DFT results

With RPBE, we obtain for the (001) surface of La2PbBi (space group Pmmn) a RPBE E_ads(N₂, molecular) of -0.47 eV.